Simulation summary

| Formula | Symmetry | Theory | Result |
|---|---|---|---|
| Sn2ScCa | Amm2 | r2SCAN | closest Sn–Sn contact distance 2.94 Å; shortest Ca–Sn distance 3.04 Å; shortest Sc–Sn distance 3.11 Å |
| Ni2SrGe2 | P4/nmm | r2SCAN | ρλ product along the least favorable axis 32.2 ×10⁻¹⁶ Ω m² |
| IrSiTe | P21/c | PBEsol | lowest zone-centre optic mode frequency (negative when imaginary) 89.72 cm^-1 |
| SnLi2I6 | R-3 | HSE06+D3 | average volume per atom 35 A^3/atom |